First-principles data

Q: What does r2SCAN+D4 give for the lithium iodide Li7I8 (C2)?
A: The wavenumber of the lowest optical phonon at the Γ point is 10 cm^-1, the top of the phonon spectrum at Γ with the LO–TO correction applied is 342 cm^-1 and the minimum principal static dielectric constant ε_s,min is 4.60.

Task: estimate the r2SCAN+rVV10 result for Ba2SnSbO6 (Fm-3m).
Answer: wavenumber of the lowest optical phonon at the Γ point 74 cm^-1 and ω_max(Γ) without LO-TO splitting 504 cm^-1

Task: estimate the r2SCAN+rVV10 result for the rubidium magnesium telluride Rb2Mg3Te4 (Pm).
Answer: wavenumber of the lowest optical phonon at the Γ point 33 cm^-1, top of the phonon spectrum at Γ with the LO–TO correction applied 311 cm^-1 and average polar-mode frequency ⟨ω⟩ 57 cm^-1

Task: estimate the r2SCAN+U result for murdochite-type Ni6MnO8 (Fm-3m).
Answer: wavenumber of the lowest optical phonon at the Γ point 155 cm^-1